Computed values

formula; space group; case; functional; remark; result
tantalum nickel silicide Ta₂NiSi₃; Fmmm, No. 69; -; PBEsol+DMFT; -; "largest lasting moment of a d shell in the paramagnet 0.024 μB; largest instantaneous moment of a d shell 0.940 μB; mass enhancement of the quasiparticles 1.015"
Cr4GeC2P; P-6m2; Se substituting for P, 1 in 4; PBEsol+DMFT; -; "largest lasting moment of a d shell in the paramagnet 0.947 μB; largest instantaneous moment of a d shell 2.154 μB"
titanium vanadium oxide TiVO₄; C2/m, No. 12; -; PBEsol+DMFT; -; "largest lasting moment of a d shell in the paramagnet 0.977 μB; largest instantaneous moment of a d shell 1.583 μB"
B₂F₈V; C2/m, No. 12; oxygen at the fluorine position (O_F) (site 3 of 3), 6.25% O; PBEsol+DMFT; -; "largest lasting moment of a d shell in the paramagnet 2.985 μB; largest instantaneous moment of a d shell 3.005 μB"
MnGa2Se4; I-4; -0.5% uniaxial strain along [001]; PBEsol+DMFT; -; "largest lasting moment of a d shell in the paramagnet 4.810 μB; largest instantaneous moment of a d shell 4.830 μB"
MoCrPt14; P4/mmm; -; PBEsol+DMFT; doubtful: differences from other cells or methods may come from unequal k-meshes, smearings or other settings; "largest lasting moment of a d shell in the paramagnet 3.616 μB; largest instantaneous moment of a d shell 3.824 μB"
scandium manganese phosphide ScMn₄P₂; P4₂/mnm, No. 136; (001) facet, 9.1 Å film; PBEsol+DMFT; -; "largest lasting moment of a d shell in the paramagnet 1.133 μB; largest instantaneous moment of a d shell 2.350 μB; mass enhancement of the quasiparticles 1.837"
tantalum vanadium cobalt antimonide TaVCo₂Sb₂; P4̄m2, No. 115; -; PBEsol+DMFT; -; "largest lasting moment of a d shell in the paramagnet 2.028 μB; largest instantaneous moment of a d shell 2.623 μB"
Mn₂Ru₅Co intermetallic; P3m1, No. 156; -; PBEsol+DMFT; -; "largest lasting moment of a d shell in the paramagnet 3.265 μB; largest instantaneous moment of a d shell 3.514 μB"
strontium scandium rhodium oxide Sr₃ScRhO₆; R3̄c, No. 167; -; PBEsol+DMFT; -; "largest lasting moment of a d shell in the paramagnet 0.032 μB; largest instantaneous moment of a d shell 1.054 μB"
Se₄Te₂V₃; Cm, No. 8; -2% uniaxial strain along [010]; PBEsol+DMFT; -; "largest lasting moment of a d shell in the paramagnet 0.501 μB; largest instantaneous moment of a d shell 1.948 μB; mass enhancement of the quasiparticles 1.397"
CuMnZrS4; Imma; -; PBEsol+DMFT; -; "largest lasting moment of a d shell in the paramagnet 4.144 μB; largest instantaneous moment of a d shell 4.257 μB"
chromium gallium oxide CrGa₂O₄; P3̄m1, No. 164; -; PBEsol+DMFT; -; "largest lasting moment of a d shell in the paramagnet 2.996 μB; largest instantaneous moment of a d shell 3.098 μB"
VFe₄ intermetallic; I4/mmm, No. 139; -; PBEsol+DMFT; -; "largest lasting moment of a d shell in the paramagnet 2.041 μB; largest instantaneous moment of a d shell 2.485 μB"
Cu3Au-type Pt₃Ti; -; -; PBEsol+DMFT; -; "largest lasting moment of a d shell in the paramagnet 0.110 μB; largest instantaneous moment of a d shell 1.553 μB; mass enhancement of the quasiparticles 1.078"
TiPt3Si3Ge; Pm; -; PBEsol+DMFT; -; "largest lasting moment of a d shell in the paramagnet 0.223 μB; largest instantaneous moment of a d shell 1.609 μB"
Mn2Ti3AlS8; R-3m; -; PBEsol+DMFT; -; "largest lasting moment of a d shell in the paramagnet 4.715 μB; largest instantaneous moment of a d shell 4.747 μB"
C₂GeMo₂Sn; I4̄m2, No. 119; -; PBEsol+DMFT; -; "largest lasting moment of a d shell in the paramagnet 0.262 μB; largest instantaneous moment of a d shell 1.801 μB; mass enhancement of the quasiparticles 1.183"
zirconium titanium silicide ZrTiSi; I4/mmm, No. 139; (001) facet, 14.7 Å film; PBEsol+DMFT; -; "largest lasting moment of a d shell in the paramagnet 0.323 μB; largest instantaneous moment of a d shell 1.653 μB; mass enhancement of the quasiparticles 1.207"
titanium aluminum oxide TiAlO₃; Pnma, No. 62; -; PBEsol+DMFT; -; "largest lasting moment of a d shell in the paramagnet 0.970 μB; largest instantaneous moment of a d shell 1.320 μB"
Mn₂RuGa intermetallic; P4/mmm, No. 123; at 4 GPa; PBEsol+DMFT; -; "largest lasting moment of a d shell in the paramagnet 3.142 μB; largest instantaneous moment of a d shell 3.400 μB"
Ag₂CoSiTe₄; I4̄2m, No. 121; +0.8% biaxial strain in the (001) plane; PBEsol+DMFT; -; "largest lasting moment of a d shell in the paramagnet 1.910 μB; largest instantaneous moment of a d shell 2.014 μB"
V₂Pd₅Pt intermetallic; I4/mmm, No. 139; -; PBEsol+DMFT; not the ground state; "largest lasting moment of a d shell in the paramagnet 1.557 μB; largest instantaneous moment of a d shell 2.343 μB; mass enhancement of the quasiparticles 2.360"
NbMnFeAl; F-43m; (110) surface, 6.2 Å film; PBEsol+DMFT; -; "largest lasting moment of a d shell in the paramagnet 2.716 μB; largest instantaneous moment of a d shell 3.082 μB"
Co₃AgAl₃ intermetallic; I4mm, No. 107; on the lattice of Co3AgCu3; PBEsol+DMFT; -; "largest lasting moment of a d shell in the paramagnet 0.907 μB; largest instantaneous moment of a d shell 1.623 μB; mass enhancement of the quasiparticles 1.946"
Rh₅Pd intermetallic; P3̄m1, No. 164; -; PBEsol+DMFT; -; "largest lasting moment of a d shell in the paramagnet 0.158 μB; largest instantaneous moment of a d shell 1.322 μB; mass enhancement of the quasiparticles 1.227"
BaCuO₆Te; P312, No. 149; -; PBEsol+DMFT; -; "largest lasting moment of a d shell in the paramagnet 0.243 μB; largest instantaneous moment of a d shell 0.977 μB; mass enhancement of the quasiparticles 1.256"
MnPtSe2S2; P2/m; -; PBEsol+DMFT; not the ground state; "largest lasting moment of a d shell in the paramagnet 3.327 μB; largest instantaneous moment of a d shell 3.543 μB"
dicobalt boride; Pnma, No. 62; -; PBEsol+DMFT; -; "largest lasting moment of a d shell in the paramagnet 0.397 μB; largest instantaneous moment of a d shell 1.495 μB; mass enhancement of the quasiparticles 1.609"
L12 Ir₃Ti; Pm3̄m, No. 221; -; PBEsol+DMFT; -; "largest lasting moment of a d shell in the paramagnet 0.025 μB; largest instantaneous moment of a d shell 1.566 μB; mass enhancement of the quasiparticles 1.015"
lead palladium platinum oxide PbPdPt₂O₆; Cmmm, No. 65; -; PBEsol+DMFT; -; "largest lasting moment of a d shell in the paramagnet 0.093 μB; largest instantaneous moment of a d shell 0.864 μB; mass enhancement of the quasiparticles 1.045"
ZnCu2Al2Se6; P1; -; PBEsol+DMFT; -; "largest lasting moment of a d shell in the paramagnet 0.032 μB; largest instantaneous moment of a d shell 0.430 μB; mass enhancement of the quasiparticles 1.013"